| crystal | symmetry | functional | result |
|---|---|---|---|
| Pt2RbGe2 | Fmmm, no. 69 | r2SCAN meta-GGA | unit cell volume (Z = 4) 495.4 Å³ |
| Ir2TiO7 | Pnna, no. 52 | r2SCAN+rVV10 | unit cell volume 418.8 Å³; number of atoms in the cell 40; volume per atom 10.47 Å³ |
| antifluorite Na2Te | - | r2SCAN+D4 | unit cell volume 382.7 Å³; number of formula units Z 4 |
| GaInMnO4 | R3m, no. 160 | r2SCAN+U | unit cell volume (hexagonal axes) 253.5 Å³; number of formula units Z 3; volume per atom 12.07 Å³ |
| SiO2 | P-3m1, no. 164 | r2SCAN+D3(BJ) | unit cell volume 28.03 Å³; number of atoms in the cell 3; volume per atom 9.342 Å³ |
| L21 AlFeNi2 | - | DFT (PBEsol) | unit cell volume 183.1 Å³; number of atoms in the cell 16 |
| cubic perovskite TiSrO3 | - | DFT-LDA | unit cell volume 57.59 Å³; number of atoms in the cell 5 |
| TaPO5 | P4/nmm, no. 129 | MACE-MPA-0 (machine-learned potential) | unit cell volume 171.5 Å³; number of atoms in the cell 14 |
| In3GaAs4 | Amm2 | HSE06 hybrid DFT | unit cell volume 454.1 Å³; number of formula units Z 2; volume per atom 28.38 Å³ |
| Ru3Ni3ScP4 | P-6m2, no. 187 | r2SCAN meta-GGA | unit cell volume 141.3 Å³; number of formula units Z 1 |
| Ir15Pd2Ag15S32 | R-3m, no. 166 | r2SCANh | unit cell volume (hexagonal axes, 192 atoms) 3736 Å³ |
| Sc2MnCuGe4 | Amm2 | DFT (PBEsol) | unit cell volume (16 atoms) 250.9 Å³ |